Calculated properties

## tetragonal AgBPbO4 (space group I-4)
MACE-MPA-0 (machine-learned potential) results
remark: without LO-TO splitting
highest Γ-point phonon frequency: 770 cm^-1

## tetragonal Ti2PtIn (space group P4/mmm)
DFT (PBEsol) results
remark: without LO-TO splitting
highest Γ-point phonon frequency: 292 cm^-1

## TiSTe (space group P-3m1)
DFT-LDA results
remark: without LO-TO splitting
highest Γ-point phonon frequency: 365 cm^-1

## orthorhombic Ba3Al2Sn2 (space group Immm)
r2SCAN meta-GGA results
remark: without LO-TO splitting
highest Γ-point phonon frequency: 370 cm^-1

## Na2Ga2SSe3 (space group C2)
DFT (PBEsol) results
remark: without LO-TO splitting
highest Γ-point phonon frequency: 350 cm^-1

## cubic Ar (space group Pm-3n)
DFT-LDA results
remark: without LO-TO splitting
highest Γ-point phonon frequency: 162 cm^-1

## orthorhombic Cs4Mg2Pb2As3P (space group Fmm2), on the lattice of Cs4Mg2Cd2As3P
r2SCAN meta-GGA results
remark: without LO-TO splitting
highest Γ-point phonon frequency: 239 cm^-1

## tetragonal Zn4SSe2Te (space group P-4m2)
r2SCAN meta-GGA results
remark: without LO-TO splitting
highest Γ-point phonon frequency: 287 cm^-1